Q: What does HSE06 hybrid DFT give for In5Ir2 (C2/c)?
A: The unit cell volume (28 atoms) is 575.0 Å³.

Q: What does r2SCAN meta-GGA give for Ag17Cu23 (P1)?
A: The unit cell volume (40 atoms) is 561.2 Å³ and the volume per atom is 14.03 Å³.

Task: estimate the r²SCAN+rVV10+SOC result for CdPbS2 (R-3m).
Answer: unit cell volume (hexagonal axes, Z = 3) 274.8 Å³

Q: What does SCAN give for Al2Mo3Nb3 (R32)?
A: The unit cell volume (hexagonal axes) is 390.0 Å³ and the number of atoms in the cell is 24.

Task: estimate the r²SCAN+U+rVV10 result for MnBaKBr5 (C2/c).
Answer: unit cell volume 1243 Å³, number of formula units Z 4 and volume per atom 38.84 Å³

Q: What does DFT (PBEsol) give for In9Ir2Sr (P6/mmm)?
A: The unit cell volume (Z = 1) is 287.5 Å³.

Task: estimate the r²SCAN+rVV10 result for Y2Ce2O7 (Fd-3m).
Answer: unit cell volume 1236 Å³, number of formula units Z 8 and volume per atom 14.04 Å³

Task: estimate the r²SCAN+rVV10 result for CrSI (Pmmn).
Answer: unit cell volume (6 atoms) 153.7 Å³

Task: estimate the r2SCAN meta-GGA result for WV4 (R-3m).
Answer: unit cell volume (hexagonal axes) 207.2 Å³ and number of atoms in the cell 15

Q: What does AM05 give for RuTa3 (P4/mmm)?
A: The unit cell volume (Z = 1) is 65.87 Å³.

Task: estimate the r²SCAN+rVV10 result for HgGeSe3 (C2221).
Answer: unit cell volume 552.2 Å³ and number of formula units Z 4

Task: estimate the WC result for NiTi7 (Im-3m).
Answer: unit cell volume (16 atoms) 250.4 Å³

Q: What does PET-OMat-S (machine-learned potential) give for Zn2HgCdTe4 (I-4)?
A: The unit cell volume is 525.7 Å³, the number of atoms in the cell is 16 and the volume per atom is 32.85 Å³.

Q: What does DFT-LDA give for HfNi4Cd (F-43m)?
A: The unit cell volume is 301.6 Å³ and the number of formula units Z is 4.

Q: What does r2SCAN meta-GGA give for GaHf2N3 (R-3m)?
A: The unit cell volume (hexagonal axes) is 239.2 Å³ and the number of formula units Z is 3.

Task: estimate the r2SCAN meta-GGA result for GaCuSSe (I212121).
Answer: unit cell volume 322.2 Å³ and number of formula units Z 4

Q: What does r²SCAN+rVV10 give for geversite (PtSb2)?
A: The unit cell volume (12 atoms) is 271.8 Å³.

Q: What does r2SCAN meta-GGA give for ScRu2GeSi (I4mm)?
A: The unit cell volume (Z = 2) is 162.6 Å³.

Task: estimate the mBEEF result for D019 Mg3Y (P63/mmc).
Answer: unit cell volume 199.5 Å³ and number of atoms in the cell 8

Task: estimate the r2SCAN meta-GGA result for Cu3HfSe4 (P-43m).
Answer: unit cell volume 184.2 Å³, number of atoms in the cell 8 and volume per atom 23.02 Å³

Q: What does DFT (PBE) give for UBaRbTe3 (C2/m)?
A: The unit cell volume (Z = 4) is 987.6 Å³ and the volume per atom is 41.15 Å³.

Task: estimate the r2SCAN meta-GGA result for Pt12NiMg3 (P4/mmm).
Answer: unit cell volume 238.9 Å³ and number of formula units Z 1

Q: What does r2SCAN meta-GGA give for LiK3O2 (Ibam)?
A: The unit cell volume (24 atoms) is 469.9 Å³ and the volume per atom is 19.58 Å³.

Q: What does DFT (PBE) give for SrBaF4 (Fd-3m)?
A: The unit cell volume (96 atoms) is 1789 Å³ and the volume per atom is 18.64 Å³.

Task: estimate the SevenNet-l3i5 (machine-learned potential) result for Ga4CuNi2Y (R-3m).
Answer: unit cell volume (hexagonal axes) 372.6 Å³ and number of atoms in the cell 24

Task: estimate the HSE06 hybrid DFT result for GaIrTiSr (F-43m).
Answer: unit cell volume (Z = 4) 285.7 Å³

Q: What does r2SCAN meta-GGA give for W2CO2 (P3m1)?
A: The unit cell volume is 227.2 Å³ and the number of atoms in the cell is 20.

Task: estimate the TPSS result for PdNiCa2 (Fm-3m).
Answer: unit cell volume (Z = 4) 330.1 Å³

Task: estimate the r2SCAN meta-GGA result for CaNiCuSi2 (I-4m2).
Answer: unit cell volume (Z = 2) 155.7 Å³

Task: estimate the r2SCAN meta-GGA result for CoZr6Se2 (P-62m).
Answer: unit cell volume 174.1 Å³, number of atoms in the cell 9 and volume per atom 19.34 Å³

Q: What does DFT (PBE) give for SiTi (I-4m2)?
A: The unit cell volume is 64.10 Å³ and the number of formula units Z is 2.

Q: What does r2SCAN meta-GGA give for Cu4BaO4 (P4/nbm)?
A: The unit cell volume (18 atoms) is 266.2 Å³.